Simulation summary

## AlSc5N6 [P2/m]
r2SCAN0 results
calculated band-gap energy: 2.13 eV

## PdNi2Ga [P4/mmm]
LAK results
remark: doubtful: it includes the strain energy of another functional's geometry
heat of formation: -0.21 eV/atom

## OsCrCsO6 [P312]
r2SCAN results
me* in the ab plane: 19 mₑ
c-axis electron effective mass: 41 mₑ

## AuMn3Ti4 [P4/mmm]
r2SCAN results
orbital-resolved DOS at EF for Ti 3d (eV⁻¹ per Ti atom): 0.56
orbital-resolved DOS at EF for Mn 3d (eV⁻¹ per Mn atom): 0.52
orbital-resolved DOS at EF for Au 5d (eV⁻¹ per Au atom): 0.14

## RuMg2Ca3O3 [P4/mmm]
r2SCAN+rVV10 results
shear modulus G: 66 GPa
Young's modulus E: 165 GPa

## PtLa8P3Te4 [R-3m]
r2SCAN+rVV10 results
electronic DOS at the Fermi energy: 0.43 per eV per atom

## Au(111) on top of rutile-structured MgF2(101)
r2SCAN+rVV10 results
metal–substrate distance: 2.63 Å

## WPd3Rh5 [Imm2]
PBEsol results
volume: 14.0 A^3/atom

## CdNaRb2F6 [Fm-3m]
PBEsol results
remark: without LO-TO splitting
top zone-centre optical mode: 431 1/cm

## Al4Ag5Ba2Ge [Amm2]
r2SCAN results
hyperbolic bandwidth: 0.00 eV
avg. Im ε_inter for λ from 800 to 2500 nm: 31

## Pt3Co2 [I4/mmm]
PBEsol results
resistivity ρa at T = 300 K: 3.9 μΩ·cm
c-axis resistivity at 300 K: 5.3 μΩ·cm

## Ag2EuSrAs2 [P-3m1]
r2SCAN results
spontaneous magnetization: 0.56 T
spin polarization at the Fermi level: 99 %

## Zr2MgO5 [Cmcm]
r2SCAN shifted to the HSE06 gap results
direct absorption edge (α = 1 μm⁻¹): 6.19 eV
calculated absorption onset relative to the band gap: 0.14 eV
direct absorption edge (α = 10 μm⁻¹): 6.56 eV
direct-transition absorption coefficient α(589 nm): 0.00 per μm
maximum theoretical PV efficiency for a 0.5-micrometer-thick absorber (direct absorption only): 0.0 %

## Pd5ScSi [P4/mmm]
PET-MAD-S 1.6 (machine-learned potential) results
lowest ω_opt(Γ) (< 0 if imaginary): 85.26 1/cm

## AgNi3La4 [Pmm2]
r2SCAN results
heat of formation: -0.24 eV/atom

## Ca2AlSi [Amm2]
r2SCAN results
absorption cross section per unit volume of a small sphere in water from 400 to 700 nm: 17 μm²/μm³
absorption cross section per unit volume of a small sphere in water from 700 to 1350 nm: 4.9 μm²/μm³